Simulation summary

1. Mo3MnRu2 (P4/mmm): GGA-PBEsol cell volume 83.27 Å³, number of atoms in the cell 6
2. CsCl-type LiAu (Pm-3m): GGA-PBE cell volume (Z = 1) 30.86 Å³
3. Ba1 O6 Pb1 Ti2 (I4mm, tetragonal): GGA-PBEsol cell volume 253.4 Å³, number of atoms in the cell 20
4. Hf1 N2 Nb1 (C2/m, monoclinic): GGA-PBE cell volume (Z = 4) 179.9 Å³
5. Cr1 Li2 O4 Pb1 (I4̄2m, tetragonal): OFR2 cell volume 190.9 Å³, number of formula units Z 2
6. S4 Sn1 Zr1 (P2₁, monoclinic): HSE cell volume (Z = 2) 260.6 Å³
7. Bi2 Cu3 P1 S6 (P3̄m1, trigonal): GGA-PBE cell volume 221.4 Å³, number of formula units Z 1
8. anglesite (lead sulfate): PET-OMat (a learned potential that was trained on PBE), at its own relaxed structure and not DFT's cell volume (Z = 4) 334.6 Å³, volume per atom 13.94 Å³
9. Nb3Au4 (I4/mmm): SG4 cell volume (14 atoms) 239.5 Å³
10. Ba39 Bi16 O16 Tc1 (Fmm2, orthorhombic): r²SCAN+rVV10 cell volume 9683 Å³, number of atoms in the cell 288, volume per atom 33.62 Å³
11. Al2PAs (P3m1): r²SCAN+D3(BJ) cell volume 85.85 Å³, number of formula units Z 1
12. In1 Na1 S2 (R3m, rhombohedral): r²SCAN cell volume (hexagonal axes) 255.8 Å³, number of atoms in the cell 12
13. KZnBe3F9 (P-6c2): r²SCAN0 cell volume 354.5 Å³, number of formula units Z 2, volume per atom 12.66 Å³
14. CuAlBi (P63mc): vdW-DF3-opt2 cell volume 129.1 Å³, number of formula units Z 2
15. titanium carbide (P6̄m2, hexagonal): PET-OMat-S (machine-learned potential) cell volume 21.53 Å³, number of atoms in the cell 2
16. AgCuAl (P-3m1): EAM (force field) cell volume (6 atoms) 93.55 Å³